Calculated properties

trigonal YAlTeO6 [P312], temperature: 300 by HSE06 -> lattice thermal conductivity along c at 300 K by the Boltzmann equation in HSE06 10.51 W/(m K)